DFT results

monoclinic sodium europium oxide (NaEuO2) in C2/c, monoclinic, 151Eu Mössbauer spectrum by r²SCAN -> average isomer shift relative to EuF3 1.8 mm/s